Simulation summary

We ran BLYP on 15R-ZnS (R3m) and found that its cell volume (hexagonal axes, Z = 15) is 630.1 Å³. We ran sX-LDA on gold(I) cyanide (P6mm) and found that its cell volume V is 50.95 Å³ and its number of formula units Z is 1. We ran PET-MAD-S 1.6 (machine-learned potential) on Pb2SnHg2S5 (R3m) and found that its volume of the unit cell (hexagonal axes, 30 atoms) is 718.8 Å³. We ran vdW-DF-C09 on Ti3Mg2 (R-3m) and found that its unit cell volume (hexagonal axes) is 274.1 Å³ and its number of atoms in the cell is 15. When LuLaIr6B4 (P6/mmm) is calculated with PET-OMAD-S (machine-learned potential), the cell volume V (12 atoms) is 160.8 Å³ and the volume per atom is 13.40 Å³. When MgYCuAsP (Cm) is calculated with DFT (r2SCAN), the unit cell volume (Z = 4) is 396.2 Å³. We ran r2SCAN+U+rVV10 on MgV6O5F19 (P1) and found that its unit cell volume (31 atoms) is 370.8 Å³. When VW (Cmmm) is calculated with mBEEF, the unit cell volume (Z = 2) is 57.28 Å³ and the volume per atom is 14.32 Å³. We ran vdW-DF on Au5AgSb (P4/mmm) and found that its unit cell volume (7 atoms) is 150.0 Å³. When Zr2O (P-3m1) is calculated with AM05, the unit cell volume (Z = 1) is 47.15 Å³ and the volume per atom is 15.72 Å³. We ran DFT (r2SCAN) on Cs2AuTlI6 (P4/mmm) and found that its cell volume (Z = 1) is 438.1 Å³. When Cs2Zr11Al3Sb2 (I4/mmm) is calculated with DFT (r2SCAN), the unit cell volume (Z = 2) is 936.7 Å³ and the volume per atom is 26.02 Å³.